Calculated properties

monoclinic ordered Ru5Si0.5Ge0.5 in C2/m, #12
functional: LAK
remark: doubtful: it includes the strain energy of another functional's geometry
Ru5Si–Ru5Ge mixing energy (Cmmm endmembers as reference): 2.137 meV/atom